First-principles data

When Sn3InMg2 [#65] is calculated with r2SCAN meta-GGA, the current spin polarization (I_maj − I_min)/(I_maj + I_min) is 0.00 %, the smallest unscreened plasma frequency for any polarisation direction is 6.73 eV, the ω_p (maximum over directions) is 7.79 eV, the ρλ product is 10.6 10⁻¹⁶ Ω m², the (ρλ)_min (best transport axis) is 9.6 10⁻¹⁶ Ω m² and the ρλ figure of merit along the least favorable axis is 12.0 10⁻¹⁶ Ω m².

When Al4Pt3Si4 [#72] is calculated with r2SCAN meta-GGA, the current spin polarization (I_maj − I_min)/(I_maj + I_min) is 0.00 %, the smallest unscreened plasma frequency for any polarisation direction is 2.04 eV, the ω_p (maximum over directions) is 3.96 eV, the ρλ product is 30.0 10⁻¹⁶ Ω m², the (ρλ)_min (best transport axis) is 20.7 10⁻¹⁶ Ω m² and the ρλ figure of merit along the least favorable axis is 58.1 10⁻¹⁶ Ω m².

When Ta2BaKO6 [#123] is calculated with r2SCAN meta-GGA, the current spin polarization (I_maj − I_min)/(I_maj + I_min) is 0.00 %, the smallest unscreened plasma frequency for any polarisation direction is 3.70 eV, the ω_p (maximum over directions) is 3.85 eV, the ρλ product is 21.5 10⁻¹⁶ Ω m², the (ρλ)_min (best transport axis) is 21.2 10⁻¹⁶ Ω m² and the ρλ figure of merit along the least favorable axis is 22.1 10⁻¹⁶ Ω m².

When perovskite NbCaO3 is calculated with r2SCAN meta-GGA, the current spin polarization (I_maj − I_min)/(I_maj + I_min) is 0.00 %, the smallest unscreened plasma frequency for any polarisation direction is 3.88 eV, the ω_p (maximum over directions) is 4.23 eV, the ρλ product is 14.9 10⁻¹⁶ Ω m², the (ρλ)_min (best transport axis) is 13.6 10⁻¹⁶ Ω m² and the ρλ figure of merit along the least favorable axis is 15.7 10⁻¹⁶ Ω m².

When Au2Zn3 [Fdd2] is calculated with r²SCAN+rVV10, the current spin polarization (I_maj − I_min)/(I_maj + I_min) is 0.00 %, the root mean square Fermi velocity is 9.82 10⁵ m/s, the smallest unscreened plasma frequency for any polarisation direction is 5.67 eV, the ρλ product is 14.4 10⁻¹⁶ Ω m², the (ρλ)_min (best transport axis) is 12.6 10⁻¹⁶ Ω m² and the ρλ figure of merit along the least favorable axis is 15.9 10⁻¹⁶ Ω m².

When AgZn2Al [Pmm2] is calculated with r2SCAN meta-GGA, the current spin polarization (I_maj − I_min)/(I_maj + I_min) is 0.00 %, the smallest unscreened plasma frequency for any polarisation direction is 6.40 eV, the ω_p (maximum over directions) is 7.65 eV, the ρλ product is 11.9 10⁻¹⁶ Ω m², the (ρλ)_min (best transport axis) is 10.1 10⁻¹⁶ Ω m² and the ρλ figure of merit along the least favorable axis is 14.2 10⁻¹⁶ Ω m².

When MgCdIn2 [P4/mmm] is calculated with r²SCAN+rVV10, the current spin polarization (I_maj − I_min)/(I_maj + I_min) is 0.00 %, the root mean square Fermi velocity is 14.38 10⁵ m/s, the smallest unscreened plasma frequency for any polarisation direction is 9.02 eV, the ρλ product is 8.2 10⁻¹⁶ Ω m², the (ρλ)_min (best transport axis) is 7.8 10⁻¹⁶ Ω m² and the ρλ figure of merit along the least favorable axis is 9.0 10⁻¹⁶ Ω m².

We ran r2SCAN meta-GGA on Ni2Sc4C5 [#25] and found that its current spin polarization (I_maj − I_min)/(I_maj + I_min) is 0.00 %, its smallest unscreened plasma frequency for any polarisation direction is 0.99 eV, its ω_p (maximum over directions) is 4.42 eV, its ρλ product is 26.8 10⁻¹⁶ Ω m², its (ρλ)_min (best transport axis) is 11.4 10⁻¹⁶ Ω m² and its ρλ figure of merit along the least favorable axis is 176.0 10⁻¹⁶ Ω m².

When Ti6Sb2O [P-3m1] is calculated with r2SCAN meta-GGA, the current spin polarization (I_maj − I_min)/(I_maj + I_min) is 0.00 %, the smallest unscreened plasma frequency for any polarisation direction is 2.70 eV, the ω_p (maximum over directions) is 2.82 eV, the ρλ product is 16.4 10⁻¹⁶ Ω m², the (ρλ)_min (best transport axis) is 16.0 10⁻¹⁶ Ω m² and the ρλ figure of merit along the least favorable axis is 16.6 10⁻¹⁶ Ω m².

When IrSr3 [#63] is calculated with r2SCAN meta-GGA, the current spin polarization (I_maj − I_min)/(I_maj + I_min) is 0.00 %, the smallest unscreened plasma frequency for any polarisation direction is 2.17 eV, the ω_p (maximum over directions) is 3.07 eV, the ρλ product is 28.6 10⁻¹⁶ Ω m², the (ρλ)_min (best transport axis) is 21.1 10⁻¹⁶ Ω m² and the ρλ figure of merit along the least favorable axis is 41.2 10⁻¹⁶ Ω m².